Computed values

PET-MAD-S 1.6 (machine-learned potential) predicts that Pd4ZnAl (Pmn21) has a unit cell volume (Z = 2) of 171.7 Å³.

r²SCAN+rVV10 predicts that antiperovskite Ca3BiN has a cell volume V of 115.2 Å³ and a number of atoms in the cell of 5.

PET-MAD-S 1.6 (machine-learned potential) predicts that YPdGe (F-43m) has a conventional cell volume (12 atoms) of 261.4 Å³.

PET-OMat-S (machine-learned potential) predicts that trigonal MgZn2SeTe2 (P3m1, No. 156) has a unit-cell volume (6 atoms) of 174.0 Å³ and a volume per atom of 29.00 Å³.

PET-MAD-S 1.6+D3(BJ) (machine-learned potential) predicts that orthorhombic KTlSe3 (Cmc2_1, No. 36) has a unit cell volume (20 atoms) of 581.5 Å³ and a volume per atom of 29.08 Å³.

GGA-PBE predicts that monoclinic SnGe3O8 (C2/m, No. 12) has a unit cell volume of 249.9 Å³, a number of formula units Z of 2 and a volume per atom of 10.41 Å³.

rVV10 predicts that tetragonal Ta3AuZn2 (P4/mmm, No. 123) has a unit cell volume of 100.6 Å³ and a number of formula units Z of 1.

r²SCAN gives Cs3VO4 (Imm2) a unit cell volume of 382.5 Å³ and a number of formula units Z of 2.

HSEsol gives tetragonal BaSr2Tc3O9 (I4/mmm, No. 139) a unit cell volume (60 atoms) of 733.8 Å³.

GGA-PBEsol gives orthorhombic Tl2H2I3Br (Fmm2, No. 42) a volume of the conventional unit cell of 979.2 Å³, a number of formula units Z of 4 and a volume per atom of 30.60 Å³.

r²SCAN predicts that orthorhombic CaPt5Sn2 (Immm, No. 71) has a cell volume (Z = 2) of 308.8 Å³.

GGA-PBE gives orthorhombic Hf3WO8 (Cmmm, No. 65) a volume of the conventional unit cell (24 atoms) of 298.8 Å³.

GGA-PBE predicts that tetragonal SiSn (I-4m2, No. 119) has a volume of the unit cell of 87.86 Å³, a number of formula units Z of 2 and a volume per atom of 21.97 Å³.

r²SCAN+SOC gives monoclinic ordered VTa0.5Nb0.5C2 (P2/m, No. 10) a unit cell volume (8 atoms) of 80.72 Å³.

r²SCAN gives cubic V6GeSi (Pm-3, No. 200) a cell volume of 104.2 Å³ and a number of formula units Z of 1.

MACE-MPA-0 (machine-learned potential) predicts that Sn3Hf3N8 (Imm2) has a cell volume (28 atoms) of 373.8 Å³.

GGA-PBEsol gives orthorhombic Pd5PtGe3 (Amm2, No. 38) a conventional cell volume (18 atoms) of 267.4 Å³.

r²SCAN gives Gd2O3 (Ia-3) a unit cell volume (80 atoms) of 1260 Å³.

r²SCAN gives tetragonal Ta3Be2 (P4/mbm, No. 127) a cell volume of 140.7 Å³, a number of atoms in the cell of 10 and a volume per atom of 14.07 Å³.

r²SCAN+U gives BaCaCrF7 (P2/c) a cell volume V of 559.2 Å³ and a number of formula units Z of 4.

HSE predicts that orthorhombic Ag2SrSnS4 (I222, No. 23) has a unit cell volume (Z = 2) of 389.0 Å³ and a volume per atom of 24.31 Å³.

GGA-PBE predicts that hexagonal Y6NiTe2 (P-62m, No. 189) has a unit cell volume (9 atoms) of 240.9 Å³ and a volume per atom of 26.77 Å³.

GFN1-xTB (tight binding) gives tetragonal Ge7Si (P-4m2, No. 115) a unit cell volume of 192.4 Å³ and a number of formula units Z of 1.

r²SCAN predicts that Ta2AuAl (P4mm) has a volume of the conventional unit cell of 68.08 Å³ and a number of formula units Z of 1.

r²SCAN predicts that cubic BiNiTe (P2_13, No. 198) has a cell volume (12 atoms) of 270.6 Å³ and a volume per atom of 22.55 Å³.

GGA-PBE gives RbTiO(AsO4) (Pna21) a cell volume of 993.9 Å³ and a number of atoms in the cell of 64.

r²SCAN+D3(BJ) predicts that rhombohedral Sn2TaSe6 (R-3, No. 148) has a cell volume V (hexagonal axes) of 698.2 Å³ and a number of formula units Z of 3.

r²SCAN predicts that cubic LuPb3 (Pm-3m, No. 221) has a volume of the unit cell of 112.4 Å³ and a number of atoms in the cell of 4.

GGA-PBE gives monoclinic ordered CdSe0.5S0.5 (Cm, No. 8) a unit-cell volume (16 atoms) of 450.4 Å³ and a volume per atom of 28.15 Å³.

GGA-PBEsol gives hexagonal Al3Y2GaN6 (P-6m2, No. 187) a unit cell volume of 152.8 Å³, a number of formula units Z of 1 and a volume per atom of 12.74 Å³.

r²SCAN gives orthorhombic NiO2 (Pnnm, No. 58) a cell volume of 51.12 Å³, a number of formula units Z of 2 and a volume per atom of 8.520 Å³.

rigid-ion Morse (force field) predicts that Ca2SiO4 (P-3m1) has a volume of the conventional unit cell of 184.2 Å³, a number of atoms in the cell of 14 and a volume per atom of 13.15 Å³.